First-principles data

[r²SCAN+rVV10] amorphous C88H12 at 3.036 g/cm³ (remark: a learned potential made the glass; the glass is under strong stress; this method failed its lab check; its conductivities tend to be low): harmonic (Allen-Feldman) thermal conductivity at 100 K = 0.458 W/(m K), harmonic (Allen-Feldman) thermal conductivity at 150 K = 0.923 W/(m K), harmonic (Allen-Feldman) thermal conductivity at 200 K = 1.42 W/(m K), harmonic (Allen-Feldman) thermal conductivity at 250 K = 1.90 W/(m K), harmonic (Allen-Feldman) thermal conductivity at 400 K = 2.98 W/(m K), harmonic (Allen-Feldman) thermal conductivity at 500 K = 3.43 W/(m K)
[HSE06 hybrid DFT] indium gallium zinc oxide (No. 10), interstitial vanadium diffusion, ordered crystalline, +4 charge state, unpaired electrons: 1 (remark: In r2SCAN a form with the displaced host atom further from the guest, or the host further rearranged, lies up to 0.4 eV below the lowest compact form): energy barrier for migration along [0 1 0] = 1.15 eV
[r²SCAN+U+rVV10] KPbMnCl5 (No. 15): paramagnetic Curie–Weiss temperature = -3.8 K
[r²SCAN+rVV10] Fm-3m PtIn2(111) on P-3m1 SnSe2(0001) (remark: this method failed a lab check: work of separation): work of separation = 0.704 J/m2
[r2SCAN meta-GGA] ZnSi64 (No. 215): volume = 20.0 Å^3/atom
[r2SCAN meta-GGA] Zr2Pt2Zn3 (No. 12): ε″ (interband, 0.5 eV) = 42, ε″ (interband, 0.75 eV) = 30, ε″ (interband, 1 eV) = 27, ε″ (interband, 1.25 eV) = 26, ε″ (interband, 1.5 eV) = 27, ε″ (interband, 2 eV) = 18
[r2SCAN meta-GGA] Ag3Bi3NpS8 (No. 166): E_form = -0.63 eV atom⁻¹
[r2SCAN meta-GGA] Y3MgFe8 (No. 160): E_form = 0.06 eV atom⁻¹
[r²SCAN+rVV10] francisite-type BiCu3O2(SeO3)2I: energy above hull (E_hull) = 0.0 meV/atom, cohesive energy E_c = 3.89 eV atom⁻¹, volumetric mass density = 5.98 g/cm3, DFT+SOC formation energy = -0.879 eV atom⁻¹
[HSE06 hybrid DFT] Ruddlesden-Popper dibarium stannate, under uniaxial strain of -1% in the [110] direction: photon energy at which the absorption coefficient reaches 10 μm⁻¹ = 5.436 eV, power reflection coefficient at 589 nm = 9.950 %, real refractive index (589 nm) = 1.922, optical constant k at λ = 589 nm = 0.000, real refractive index (193 nm) = 2.329, optical constant k at λ = 193 nm = 0.356
[HSE06 hybrid DFT] La2InGaO6 (No. 14): calculated energy band gap = 4.91 eV
[r²SCAN+D4] La4In5S13 (No. 55): density of states within about 0.4 eV of the Fermi energy = 0.150 states/eV per atom
[r²SCAN+rVV10] CdPSe2S (C2/m): m_h* along b = 0.46 m_0, hole effective mass at 13° from the a* axis = 0.77 m_0, hole effective mass at 13° from the c axis = 3.1 m_0
[HSE06 hybrid DFT] Na2BO2(OH) (No. 62): high-frequency dielectric constant = 2.25, real part of the refractive index = 1.50, birefringence Δn = 0.115, sub-bandgap reflectance = 0.040, α_e = 5.12 Å³ per formula unit
[r2SCAN meta-GGA] CaYAl3O7 (No. 35): refractive index for polarisation parallel to the a-axis = 1.771, refractive index for light polarized along the b axis = 1.742, n_c = 1.746
[r2SCAN meta-GGA] Nb5B6 (Cmmm): square root of the per-axis mean-square displacement (MSD) of Nb at 0 K = 0.029 Å, square root of the per-axis mean-square displacement (MSD) of B at 0 K = 0.053 Å
[r2SCAN meta-GGA] Cu3VO6 (No. 36): magnetization M = 0.00 μB per atom
[r2SCAN meta-GGA] YMgInS4 (No. 74): yttrium phonon band centre = 148 cm^-1, magnesium phonon band centre = 209 cm^-1, indium phonon band centre = 124 cm^-1, sulfur phonon band centre = 232 cm^-1
[r²SCAN with HSE06 band edges] tetragonal scheelite lutetium orthoniobate, fluorine replacing oxygen (F_O): PL FWHM (300 K, hole capture, initial charge 0) = 0.66 eV
[r²SCAN with spin–orbit coupling] K4CdAs2 (No. 166) (remark: The undoped crystal's own electrons and holes change the coefficient by 10 μV/K or more up to 10¹⁹ per cm³ at 900 K, and the second set's often at heavier doping and lower temperature too. Those values, of which some even have their sign reversed, hang on the gap, and on giving electrons and holes the same relaxation time. r2SCAN usually makes a gap too narrow. HSE06 gives these bands a gap of 1.28 eV): S_undoped(600 K) = -744 μV K⁻¹, S_undoped(900 K) = -510 μV K⁻¹
[HSE06 with spin–orbit coupling] β-GaSe (P63/mmc): undoped thermopower at 900 K with ∇T along a = -808 μV K⁻¹, intrinsic c-axis thermopower at 900 K = 470 μV K⁻¹
[r²SCAN+U] NiZrF6 (No. 225): site-averaged Ni spin moment (incl. induced contributions) = 2 μ_B
[PBE0] α-aluminum(III) oxide (No. 167), nitrogen–vacancy defect pair (N_O–V_Al) (remark: N_O–v_Al(+1) can rearrange into a lower defect; N_O–v_Al can rearrange into a lower defect; v_Al can rearrange into a lower defect): pairing energy (energy cost of separating the pair) for N_O⁺¹ + V_Al⁰ → (N_O-V_Al)⁺¹ = 4.73 eV
[r2SCAN meta-GGA] antiperovskite Sr3SnO (Pm-3m): E_form = -1.70 eV atom⁻¹